DFT results

1. Rh3P3I5Cl [P31m, No. 157]: HSE06+D3(BJ) unit cell volume (12 atoms) 281.9 Å³
2. MgCdO2 [R-3m, No. 166]: SevenNet-0 (machine-learned potential) unit cell volume (hexagonal axes) 140.2 Å³, number of formula units Z 3